Crystal  Space group  Functional  Result
Sr2CuO2Br2  I4/mmm, #139  PBE+D3(BJ)  conventional cell volume 272.4 Å³; number of atoms in the cell 14
15R-ZnS  -  DFT (PBE)  volume of the conventional unit cell (hexagonal axes) 605.4 Å³; number of formula units Z 15
KMgScN2 (potassium magnesium scandium nitride)  P-4m2, #115  PBE+rVV10L  volume of the unit cell (5 atoms) 96.32 Å³
Cd2Hg2ZnTe5 (cadmium mercury zinc telluride)  Imm2, #44  DFT (PBEsol)  unit cell volume 663.1 Å³; number of formula units Z 2; volume per atom 33.16 Å³
CaAuGe (calcium gold germanide)  P-6m2, #187  DFT (PBEsol)  unit-cell volume 62.46 Å³; number of atoms in the cell 3; volume per atom 20.82 Å³
rocksalt LaS  -  PET-MAD-S 1.6 (machine-learned potential)  conventional cell volume 204.8 Å³; number of formula units Z 4
Li3RhO4  C2/m  r2SCAN meta-GGA  unit cell volume (16 atoms) 140.3 Å³
WMoSe3S  P3m1, #156  PBE+D3(BJ)  cell volume 114.8 Å³; number of atoms in the cell 6
CuAlP4 (copper aluminum phosphide)  P21/c, #14  r2SCAN meta-GGA  unit-cell volume (24 atoms) 455.3 Å³; volume per atom 18.97 Å³
NbSe4 (niobium selenide)  P-1, #2  r²SCAN+rVV10  unit cell volume (Z = 2) 247.8 Å³
Ba5In4Te4S7  Imm2, #44  BEEF-vdW  unit-cell volume (40 atoms) 1337 Å³
marcasite-type RuP2  -  r²SCAN-L  cell volume V (6 atoms) 88.62 Å³